DFT results

compound	space group	functional	result
monoclinic Zn3SnSe3Te	Pm	rVV10	unit cell volume (Z = 1) 220.9 Å³; volume per atom 27.61 Å³
In2Ga2S3Se	Cm	rev-vdW-DF2	cell volume 401.4 Å³; number of formula units Z 2; volume per atom 25.08 Å³